DFT results

monoclinic Sr2BC2N2(CN) (Cm, monoclinic)
functional: HSE
net magnetic moment: 0.00 μB per formula unit

tetragonal HfTaNi4 (P4/mmm, tetragonal)
functional: r²SCAN
total magnetic moment: 0.00 μB/formula unit

Ca4Rh3 (I-43d)
functional: r²SCAN
net moment per formula unit: 0.00 μB

monoclinic K4CuIn5Se10 (Cc, monoclinic)
functional: r²SCAN+rVV10
total spin moment per formula unit: 0.00 μB

B20 CoSi (P2_13, cubic)
functional: r²SCAN+rVV10
magnetic moment per formula unit: 0.00 μB

Heusler Ru2MnGe
functional: r²SCAN
magnetic moment: 0.00 μB/formula unit

PuSi (F-43m)
functional: HSE
remark: not the ground state
net moment: 4.45 μB/formula unit

orthorhombic Y4SiSb2Br (Pmmm, orthorhombic)
functional: r²SCAN
total magnetic moment: 0.00 μB per formula unit

tetragonal PdCu (I4_1/amd, tetragonal)
functional: r²SCAN
total magnetic moment: 0.00 μB/formula unit

orthorhombic MnCrO3 (Ibca, orthorhombic)
functional: r²SCAN
net moment per formula unit: 0.00 μB

trigonal Ta6SnC5 (P-3m1, trigonal)
functional: r²SCAN
total magnetic moment per formula unit: 0.00 μB

monoclinic HgAs2S4 (P2_1/c, monoclinic)
functional: r²SCAN
magnetic moment per formula unit: 0.00 μB

CdCu2ZnO4 (P-42m)
functional: r²SCAN
remark: another spin order may be lower
magnetic moment: 2.0 μB per formula unit

trigonal LiAlF4 (P3_121, trigonal)
functional: r²SCAN+rVV10
magnetic moment per formula unit: 0.00 μB

CaV3O8 (C2/m)
functional: HSE
remark: the magnetic order is undecided
total spin moment per formula unit: 1.00 μB

GdNiC2 (Amm2)
functional: LDA
magnetic moment: 0.00 μB/formula unit